Simulation summary

CaO6SrZr2 (space group Imm2, No. 44) was studied in r2SCAN meta-GGA, where its E_f equals -3.58 eV atom⁻¹. Zn3PAt3 (space group Pm) was studied in r2SCAN+rVV10, where its E_f equals -0.39 eV atom⁻¹. Sr2Rh (space group Fm-3m) was studied in r2SCAN+D3(BJ), where its E_f equals -0.10 eV atom⁻¹. Within r2SCAN meta-GGA, GeSiTa (space group P3212, No. 153) is found to have an E_f of -0.30 eV atom⁻¹. As2SbTeY4 (space group P2/m, No. 10) was studied in r2SCAN+rVV10, where its E_f equals -1.70 eV atom⁻¹. Within SevenNet-0 (machine-learned potential), IrAl2 (space group Fm-3m) is found to have an E_f of -0.70 eV atom⁻¹. As2BIn3N2 (space group Cm, No. 8) was studied in OFR2, where its E_f equals -0.04 eV atom⁻¹. Ge3MgMn4 (space group Amm2, No. 38) was studied in r2SCAN meta-GGA, where its E_f equals -0.18 eV atom⁻¹. Within r2SCAN meta-GGA, Pu3B2N4 (space group Immm) is found to have an E_f of -1.41 eV atom⁻¹. rock-salt europium sulfide was studied in HSEsol, where its E_f equals -2.37 eV atom⁻¹. As measured, it has a formation enthalpy of -451.9 kJ/mol, or -2.342 eV/atom (cubic, 298 K). Within r2SCAN meta-GGA, LaSe2F (space group Imma) is found to have an E_f of -2.43 eV atom⁻¹. Cs2CuCl4 (space group Pnma) was studied in r2SCAN+rVV10, where its E_f equals -1.72 eV atom⁻¹. Within r2SCAN meta-GGA, HfZrN (space group P3m1) is found to have an E_f of -1.35 eV atom⁻¹. Within r2SCAN meta-GGA, AlAu2La8 (space group Imm2, No. 44) is found to have an E_f of -0.39 eV atom⁻¹. Within DFT-LDA, CuNiGaAl (space group P4mm) is found to have an E_f of -0.36 eV atom⁻¹. Within r2SCAN meta-GGA, C3N2Ti8 (space group R-3m, No. 166) is found to have an E_f of -1.18 eV atom⁻¹.